DFT results

Sr2La2Fe8Ge3Si5 in P4mm, double counting: fixed, bands: pbesol, kelvin: 600 | PBEsol+DMFT at 600 K with a fixed double counting, paramagnetic | DMFT spectral gap in the paramagnetic state: 0.0 eV | DMFT mass enhancement 1/Z: 2.61 | coefficient of the T-linear electronic heat capacity per formula unit in DMFT: 199.5 mJ/(mol K²) | DMFT long-time local moment along one axis in the paramagnetic state, maximum over sites: 1.33 μB | highest DMFT-calculated instantaneous local moment along the quantization axis: 2.14 μB